First-principles data

Within r2SCAN, KCu2Ni2S3 (P4mm) is found to have a unit cell volume of 133.4 Å³, a number of atoms in the cell of 8 and a volume per atom of 16.68 Å³.

Within r2SCAN+SOC, orthorhombic HfRuSi (Pnma) is found to have a unit cell volume of 188.7 Å³ and a number of atoms in the cell of 12.

Within PBEsol, Ge4Si3C (R3m) is found to have a unit cell volume (hexagonal axes, 24 atoms) of 451.9 Å³.

Within r2SCAN, orthorhombic MgZnS2 (Pmmn) is found to have a unit cell volume of 135.0 Å³ and a number of formula units Z of 2.

GeGa2Te4 (R3m) was studied in LDA, where its unit cell volume (hexagonal axes) equals 541.9 Å³ and its number of atoms in the cell equals 21.

Within r2SCAN, orthorhombic La2Rh3Ga9 (Cmcm) is found to have a unit cell volume of 977.2 Å³, a number of atoms in the cell of 56 and a volume per atom of 17.45 Å³.

YZnSbO (P4/nmm) was studied in r2SCAN, where its unit cell volume (8 atoms) equals 156.1 Å³.

Within SevenNet-0 (machine-learned potential), rhombohedral MgCd3SeTe3 (R3m) is found to have a unit cell volume (hexagonal axes) of 816.6 Å³, a number of formula units Z of 3 and a volume per atom of 34.03 Å³.

Within r2SCAN, tetragonal LaCeSb (I4/mmm) is found to have a unit cell volume of 381.1 Å³ and a number of atoms in the cell of 12.

Within MACE-MPA-0 (machine-learned potential), LaCu2Zn2B (P4/mmm) is found to have a unit cell volume (Z = 1) of 96.81 Å³.

Within vdW-DF, orthorhombic NiSBr (Pmmn) is found to have a unit cell volume of 133.5 Å³, a number of formula units Z of 2 and a volume per atom of 22.26 Å³.

Within r2SCAN+rVV10, HgIr2S4 (Fd-3m) is found to have a unit cell volume of 1062 Å³ and a number of atoms in the cell of 56.

monoclinic Zr6CN5 (C2/m) was studied in SevenNet-0 (machine-learned potential), where its unit cell volume equals 298.7 Å³ and its number of atoms in the cell equals 24.

Within r2SCAN, orthorhombic MnFeAl4 (F222) is found to have a unit cell volume (Z = 4) of 328.6 Å³.

Within r2SCAN+rVV10, Ca4Al2Si2O11 (C2) is found to have a unit cell volume (Z = 2) of 406.2 Å³ and a volume per atom of 10.69 Å³.

orthorhombic Na2MnGe2O6 (Fdd2) was studied in PBE+U, where its unit cell volume (88 atoms) equals 1332 Å³.

In4AlAs2Sb3 (R3m) was studied in r2SCAN, where its unit cell volume (hexagonal axes, 30 atoms) equals 939.8 Å³.

cubic NaZnPbSb (F-43m) was studied in LAK, where its unit cell volume (Z = 4) equals 470.5 Å³.

InZn4Al2 (C2/m) was studied in PET-OMAD-S (machine-learned potential) (remark: doubtful), where its unit cell volume equals 234.3 Å³ and its number of atoms in the cell equals 14.

Within r2SCAN, monoclinic Sr3Pd2Ag4 (C2/m) is found to have a unit cell volume of 455.8 Å³ and a number of atoms in the cell of 18.

hexagonal TaW2 (P6_3/mmc) was studied in BEEF-vdW, where its unit cell volume (12 atoms) equals 211.3 Å³ and its volume per atom equals 17.61 Å³.

Within PBE, orthorhombic ZrFeAl (Amm2) is found to have a unit cell volume of 381.6 Å³ and a number of formula units Z of 8.

Within r2SCAN, hexagonal NbCrB4 (P6/mmm) is found to have a unit cell volume of 51.72 Å³, a number of atoms in the cell of 6 and a volume per atom of 8.620 Å³.

Within HSE06, cubic lithium orthoplumbate (P-43m) is found to have a unit cell volume of 95.49 Å³ and a number of atoms in the cell of 9.

Within MACE-MPA-0 (machine-learned potential), rhombohedral BaZnC2O6 (R-3m) is found to have a unit cell volume (hexagonal axes, Z = 3) of 388.9 Å³ and a volume per atom of 12.96 Å³.

monoclinic Mg2Zn5STe6 (Cm) was studied in HSE06, where its unit cell volume equals 804.8 Å³ and its number of formula units Z equals 2.

orthorhombic GaAl6P2As5 (Imm2) was studied in r2SCAN, where its unit cell volume equals 619.9 Å³ and its number of formula units Z equals 2.

Within r2SCAN, Y2Zn2Ga3 (Cmcm) is found to have a unit cell volume (Z = 4) of 541.8 Å³.

hexagonal molybdenum monoarsenide (P-6m2) was studied in r2SCAN+rVV10, where its unit cell volume equals 32.02 Å³, its number of formula units Z equals 1 and its volume per atom equals 16.01 Å³.

orthorhombic ScInGa2O6 (Imm2) was studied in HSE06, where its unit cell volume equals 450.0 Å³, its number of formula units Z equals 4 and its volume per atom equals 11.25 Å³.

Within HSE06+D3(BJ), monoclinic PdPtNi2Te8 (C2/m) is found to have a unit cell volume (Z = 2) of 527.4 Å³ and a volume per atom of 21.98 Å³.

FeCo3PtNi3 (P-4m2) was studied in vdW-DF-cx, where its unit cell volume (8 atoms) equals 89.77 Å³.